First-principles data

[BEEF-vdW] orthorhombic Hf7AlC2N2 (#25): unit cell volume (Z = 1) = 185.6 Å³